Calculated properties

| Formula | Space group | Theory | Result |
|---|---|---|---|
| GaAgLa$_{4}$O$_{8}$ | C2/m | SevenNet-0+D3(BJ) (machine-learned potential) | unit cell volume 412.5 Å³; number of formula units Z 2 |
| Li$_{2}$VPO$_{4}$F$_{2}$ | Pna2$_{1}$ | r²SCAN+U | volume of the conventional unit cell (Z = 4) 415.2 Å³ |
| Ca2Pb4Se3S3 | P2/m | DFT (LDA) | unit cell volume 302.2 Å³; number of formula units Z 1 |
| HBO$_{2}$ | P2$_{1}$2$_{1}$2$_{1}$ | DFT (r2SCAN) | cell volume V (16 atoms) 110.4 Å³ |
| scheelite WCaO$_{4}$ | - | DFT (r2SCAN) | unit cell volume 311.7 Å³; number of atoms in the cell 24 |
| WZ InAs | - | DFT (LDA) | cell volume (4 atoms) 108.8 Å³; volume per atom 27.19 Å³ |
| Zr$_{3}$Si$_{3}$N$_{8}$ | P$\bar{6}$ | DFT-PBEsol | volume of the unit cell (Z = 1) 189.0 Å³ |
| AlV$_{2}$C MAX phase | P6$_{3}$/mmc | SevenNet-l3i5 (machine-learned potential) | unit cell volume (8 atoms) 96.48 Å³ |
| CsRb2Au3Br6 | C2/m | DFT-PBEsol | cell volume 1213 Å³; number of atoms in the cell 24 |
| PaAgTl$_{2}$S$_{4}$ | P2/m | r²SCAN+rVV10 | conventional cell volume (8 atoms) 197.0 Å³; volume per atom 24.63 Å³ |
| HgCsAs$_{3}$O$_{6}$ | R3 | DFT (r2SCAN) | unit cell volume (hexagonal axes, Z = 3) 662.6 Å³ |
| cubic antiperovskite Sr3GeO | Pm-3m | PBE+D3 | cell volume 130.5 Å³; number of formula units Z 1; volume per atom 26.09 Å³ |
| TiTeSe$_{2}$ | Pm | rev-vdW-DF2 | conventional cell volume 183.8 Å³; number of atoms in the cell 8 |
| HfZr2N3 | I4/mmm | MACE-MPA-0 (machine-learned potential) | unit-cell volume 144.7 Å³; number of formula units Z 2 |
| HfNb7Si8O32 | I-42m | DFT (r2SCAN) | conventional cell volume (Z = 2) 1026 Å³ |
| t-HfO$_{2}$ | - | DFT-PBEsol | unit cell volume (6 atoms) 64.74 Å³ |
| ZrLaSbO$_{6}$ | P312 | r²SCAN+D3(BJ)-ATM | cell volume V 129.9 Å³; number of formula units Z 1 |
| NiCoHfY | Pmc2$_{1}$ | SevenNet-0 (machine-learned potential) | cell volume 143.2 Å³; number of formula units Z 2 |
| La6SiSb2S3 | C2/m | r²SCAN+rVV10 | unit cell volume (Z = 2) 703.7 Å³ |
| Cr$_{2}$NiO$_{7}$ | Pa$\bar{3}$ | r²SCAN+U | unit-cell volume (40 atoms) 616.4 Å³ |
| CaPtFeSi2 | I-4m2 | PET-OMat-S (machine-learned potential) | cell volume 163.4 Å³; number of atoms in the cell 10 |
| Ga$_{2}$Os$_{2}$U | Fddd | DFT-PBE | conventional cell volume (Z = 8) 749.6 Å³; volume per atom 18.74 Å³ |
| rock-salt GeS | Fm-3m | MS2 | cell volume (8 atoms) 155.7 Å³ |
| Cu | - | DFT (LDA) | volume of the conventional unit cell (4 atoms) 44.40 Å³ |
| ordered Ge$_{0.25}$Si$_{0.75}$ | C2/m | DFT (r2SCAN) | conventional cell volume 331.2 Å³; number of atoms in the cell 16 |
| ZrNa$_{2}$O$_{3}$ | Fddd | DFT (r2SCAN) | unit-cell volume 1180 Å³; number of formula units Z 16 |
| CsTl2GaF6 | F-43m | hybrid DFT (HSE06) | conventional cell volume 774.8 Å³; number of formula units Z 4 |
| HfMgN$_{2}$ | I4$_{1}$/amd | hybrid DFT (HSE06) | unit-cell volume 178.4 Å³; number of atoms in the cell 16; volume per atom 11.15 Å³ |
| MoNbO$_{5}$ | Amm2 | CHGNet 0.3.0 (machine-learned potential) | volume of the conventional unit cell (14 atoms) 198.4 Å³ |
| Pt$_{4}$La$_{3}$Ca$_{3}$ | Amm2 | r²SCAN+rVV10 | cell volume V (Z = 2) 515.2 Å³ |
| AcMgH5 | Cmcm | DFT (r2SCAN) | volume of the conventional unit cell (Z = 4) 302.4 Å³ |
| TaV2NbSi4 | Pmmm | DFT-PBEsol | unit cell volume 112.7 Å³; number of formula units Z 1 |